crystal  space group  system  theory  energy of the lowest plasmon for the best-conducting or the mean polarisation [eV]
tetragonal AuLaSb2  P4/nmm, no. 129  wavelength: 633, thickness: 10  PBEsol, for the best-conducting or the mean polarisation  13.09
rhombohedral Pd2Li2Sb  R-3m, no. 166  wavelength: 633, thickness: 10  PBE, for the best-conducting or the mean polarisation  13.25